Computed values

Calculations on Sr2ZnCoO4 in #26 with HSE06 yield a maximum local moment m_max of 2.43 μ_B, a net magnetization of 0.00 T and an energetic preference for ferromagnetism over the lowest-lying alternative ordering of -73 meV per magnetic atom.